| crystal | space group | case | method | remark | surface energy σ [J m-2] | measured |
|---|---|---|---|---|---|---|
| Cs2GeCl6 (caesium hexachlorogermanate) | Fm-3m, No. 225 | (111)-oriented surface, film thickness 5.7 Å | LAK | doubtful: it includes the strain energy of another functional's geometry | 0.11 | - |
| Ba2SrPd2 | R-3 | (02-21) surface | DFT (r2SCAN) | - | 0.50 | - |
| hexagonal gallium monophosphide (10-10) | - | film thickness 16.8 Å | DFT (r2SCAN) | doubtful: it includes the strain energy of another functional's geometry | 0.78 | GaP (F-43m): surface energy = 2.6 J/m² (single crystal, (100) face, indentation bend fracture) |
| ZnAu2Hf (111) | Fm-3m, No. 225 | - | r2SCAN+rVV10 | - | 1.55 | - |
| Cd3HgLi8Cl16 (001) | P2/m, No. 10 | - | r2SCAN+rVV10 | - | 0.10 | - |
| WVTiN3 (010) | Amm2, No. 38 | film thickness 7.1 Å | PET-MAD-S 1.6 (machine-learned potential) | - | 3.13 | - |
| Pb2Rh (110) | I4/mcm, No. 140 | - | DFT (PBE) | - | 0.44 | - |
| SrRh2Ge2 | I4/mmm | (101) surface, 3.9 Å film | PET-OMat-S (machine-learned potential) | - | 1.15 | - |
| ThCr2Si2-type Ru2BaAs2 (001) | - | alternative slab cut | DFT (r2SCAN) | - | 0.93 | - |
| ZnCdS2 (11-20) | R3m, No. 160 | film thickness 3.9 Å | DFT (LDA) | doubtful: it includes the strain energy of another functional's geometry | 0.54 | - |
| Pb2Pt2Ac (100) | P21/m, No. 11 | - | DFT (r2SCAN) | - | 0.61 | - |
| AuGaO2 | R-3m | (01-12) surface | r2SCAN+rVV10 | - | 1.08 | - |